Computed values

Task: estimate the HSE06@PBE result for Au2AsPO8 [C2] (+1.5% equibiaxial strain in (001)).
Answer: calculated energy gap 3.5 eV

Task: estimate the r2SCAN result for CuZnGa2 [P4/mmm].
Answer: formation energy from the elements 0.1 eV per atom

Q: What does r2SCAN give for Yb2P [R-3m]?
A: The ρ_calc is 7.01 g/cc, the E_compound − E_competing phases is 166 meV/atom, the E_coh is 3.50 eV per atom and the density of states at the Fermi level is 2.65 per eV per atom.

Q: What does HSE06 give for ThAsF [P4/nmm]?
A: The calculated energy gap is 0.0 eV.